Simulation summary

We ran DFT (r2SCAN) on CaMgIr2Ga2 (#164) and found that its formation enthalpy is -0.59 eV atom⁻¹. We ran DFT (r2SCAN) on MgCoIn (Pmmm) and found that its ε_1 at 633 nm is -3.8 and its imaginary part of the dielectric function at 633 nm is 20. We ran DFT (r2SCAN) on Nb4AgAu5 (#123) and found that its absorption cross section per particle volume (C_abs/V) for a small sphere immersed in water, 400 to 700 nm is 18 μm²/μm³ and its absorption cross section per particle volume (C_abs/V) for a small sphere immersed in water, 700 to 1350 nm is 3.9 μm²/μm³. When an Al vacancy in a-O-Zr-Al (18.2 at.% Zr and 18.2 at.% Al, balance O) (mean over sites) is calculated with hybrid DFT (HSE06) (remark: this method missed its lab check; a learned potential made the glass), the vertical charge transition level above the VBM, charge -2 to -3 is 3.64 eV and the vertical transition level (-2 → -3), depth below the conduction band minimum is 1.63 eV.